Simulation summary

We ran r2SCAN+rVV10 on Tl<sub>2</sub>CdTiTe<sub>4</sub> (I-42m) and found that its unit cell volume is 513.9 Å³ and its number of formula units Z is 2.
We ran r2SCAN+D4 on tetragonal perovskite PTO and found that its unit cell volume (5 atoms) is 64.70 Å³.
When Mg<sub>3</sub>Zn<sub>5</sub>O<sub>8</sub> (Pm) is calculated with PBE, the unit cell volume (16 atoms) is 196.9 Å³ and the volume per atom is 12.31 Å³.
When Ba2RuTaO6 (P4/mmm) is calculated with MACE-MPA-0 (machine-learned potential), the unit cell volume (Z = 1) is 140.2 Å³ and the volume per atom is 14.02 Å³.